crystal; space group; case; theory; remark; result
LaOBr; P4/nmm; on the lattice of YOBr; r²SCAN+D3(BJ); -; reciprocal of the direction-averaged inverse hole effective mass 0.783 m0
rhombohedral uranyl fluoride (UO2F2); R-3m; -; r²SCAN+D3(BJ); -; reciprocal of the direction-averaged inverse hole effective mass 4.095 m0
CsNaS; P-6m2; -; r2SCAN; -; reciprocal of the direction-averaged inverse hole effective mass 0.893 m0
Gd3Cu2AgO6; C2/m; -; PBEsol+SOC; -; "reciprocal of the direction-averaged inverse hole effective mass 1.450 m0; largest local magnetic moment (spin contribution) 6.718 μB; maximum magnitude of the site-projected orbital moment 0.020 μB"
ordered PbS0.5Se0.5; -; nanosheet, -0.8% biaxial strain in its plane; r2SCAN; doubtful; reciprocal of the direction-averaged inverse hole effective mass 0.206 m0
monoclinic Pb2NaYS4; P2/m; -; PBEsol; -; reciprocal of the direction-averaged inverse hole effective mass 0.380 m0
elpasolite YbNaCs2F6; -; -; mBEEF; doubtful; reciprocal of the direction-averaged inverse hole effective mass 8.376 m0
LaLiCdAs2; P3m1; -1.5% biaxial strain in the (0001) plane; PBEsol; -; "reciprocal of the direction-averaged inverse hole effective mass 0.234 m0; energy relative to the unstrained structure 4.058 meV/atom; avg. in-plane stress (+ = tension) -1.860 GPa"
trigonal VPbAsO6; P312; -; PBEsol; -; "reciprocal of the direction-averaged inverse hole effective mass 0.528 m0; shear modulus (VRH average) 45.35 GPa; E_Hill 119.7 GPa; stiffness matrix element C11 241.5 GPa; stiffness matrix element C12 129.2 GPa"
LiHfRhSn; F-43m; -; PBEsol; doubtful; reciprocal of the direction-averaged inverse hole effective mass 0.634 m0
tetragonal PbCdBe2Se4; I-4; -; r²SCAN+rVV10+SOC; -; reciprocal of the direction-averaged inverse hole effective mass 0.494 m0
monoclinic ordered Y2Se0.5S2.5; Cm; -; r2SCAN; -; "reciprocal of the direction-averaged inverse hole effective mass 0.697 m0; max. Γ phonon freq. (computed cell) 304.7 cm⁻¹; E_mix (ref. Y2Se3 and Y2S3, both C2/m) -1.773 meV/atom"
In3Ga4P6As; R3m; -; r2SCAN; -; reciprocal of the direction-averaged inverse hole effective mass 0.211 m0
monoclinic BaAs3; P21/c; -; rMS-RPBEl; doubtful; reciprocal of the direction-averaged inverse hole effective mass 0.969 m0
SnSiGeO6; P1; +2.4% biaxial strain in the (010) plane, other dimensions held; WC; doubtful; reciprocal of the direction-averaged inverse hole effective mass 4.156 m0
cubic ordered FrBa0.5Sr0.5F3; Fm-3m; -; OFR2; doubtful; reciprocal of the direction-averaged inverse hole effective mass 1.477 m0